First-principles data

optB88-vdW predicts that a neutral fluorine self-interstitial in KSnFBr₂ [P2₁/m, No. 11] (30-atom cell) has a net spin moment of the cell of 1 μB and a largest spin moment on one atom of 0.264 μB. r2SCAN predicts that Ni₂RhSn₄ [R3̄m, No. 166] has a mean Bader basin volume (Ni) of 14.6 Å³, a mean Bader basin volume (Rh) of 19.8 Å³ and a mean Bader basin volume (Sn) of 20.7 Å³. r2SCAN+U gives MgMnF₅ [P1̄, No. 2] a Curie Weiss temperature of -42 K. r2SCAN predicts that Ag₂ZnSnS₄ [I4̄, No. 82] (remark: signs depend on the cell's orientation) has a second-harmonic coefficient (d14) of 24.6 pm/V and a second-harmonic coefficient (d31) of 11.3 pm/V. r2SCAN predicts that Lu₅HfN₆ [C2/m, No. 12] (on the lattice of Sc5HfN6) has a density of states within about 0.4 eV of the Fermi level of 0.100 states/eV per atom. r2SCAN gives Mg₃ZnO₄ [P4/mmm, No. 123] (at 600 K) a frequency below which heat is carried (50%) of 88 cm-1 and a frequency below which heat is carried (90%) of 383 cm-1. r2SCAN gives LaScZn3 [Cmcm] a mean Bader charge (La) of 1.26 e, a mean Bader charge (Sc) of 1.43 e and a mean Bader charge (Zn) of -0.90 e. r2SCAN+rVV10 gives La₄IrAsS₂ [P2/m, No. 10] an absorption of a small sphere in water (400 to 700 nm) of 8.9 μm²/μm³ and an absorption of a small sphere in water (700 to 1350 nm) of 8.7 μm²/μm³. r2SCAN predicts that MnSi₄P₄ [P1, No. 1] has a site moments (Mn) of 1.34 μB. r2SCAN shifted to the HSE06 gap predicts that CsRbCdGe [Amm2, No. 38] has a refractive index at long wavelengths of 3.15, an electronic permittivity of 9.95, a refractive index at 589 nm of 3.52, a birefringence at long wavelengths of 0.544, a birefringence at 589 nm of 1.261 and an onset of direct absorption at 1 per μm of 0.95 eV. r2SCAN gives Ba2CuGa7 [P4mm] a nearest neighbours (Cu–Ga) of 2.55 Å, a nearest neighbours (Ga–Ga) of 2.65 Å and a nearest neighbours (Ba–Ga) of 3.37 Å. r2SCAN + spin-orbit coupling predicts that holes in Cd5TeS4 [I-4m2] (remark: The undoped crystal's own electrons and holes change the coefficient by 10 μV/K or more up to 10¹⁸ per cm³ at 900 K, and the second set's often at heavier doping and lower temperature too. Those values hang on the gap, and on giving electrons and holes the same relaxation time. r2SCAN usually makes a gap too narrow. HSE06 gives these bands a gap of 1.21 eV) has a Seebeck coefficient at 900 K (doping 1e+18 per cm³) of 428 μV/K, a Seebeck coefficient at 900 K (doping 1e+19 per cm³) of 508 μV/K, a Seebeck coefficient at 900 K (doping 1e+20 per cm³) of 316 μV/K and a Seebeck coefficient at 900 K (doping 1e+21 per cm³) of 116 μV/K. r2SCAN gives BaNi₂P₂ [I4/mmm, No. 139] a mean Bader basin volume (Ba) of 25.2 Å³, a mean Bader basin volume (Ni) of 12.3 Å³ and a mean Bader basin volume (P) of 21.0 Å³. PBEsol predicts that Si substituting for Ga in Sc6InGa [P4/mmm] (1 in 4) has a density of states within about 0.4 eV of the Fermi level of 1.348 states/eV per atom. PET-OMAD-S (machine-learned potential) predicts that TiWRu4Al2 [P4/mmm] (remark: without LO-TO splitting) has a highest zone-center phonon of 382 cm-1. r2SCAN gives Ca₂BiInS₅ [Cmc2₁, No. 36] a hole mass (harmonic mean over directions) of 0.621 m_e.